Computed values

compound & symmetry & theory & result \\
\hline
pyrite-type rhodium ditelluride & - & DFT-r2SCAN & avg. Bader vol. (Rh) 17.9 Å³; avg. Bader vol. (Te) 25.3 Å³ \\
europium nickel fluoride (EuNiF$_5$) & C2/c & r2SCAN+U & avg. Bader vol. (Eu) 15.1 Å³; avg. Bader vol. (Ni) 8.8 Å³; avg. Bader vol. (F) 15.7 Å³ \\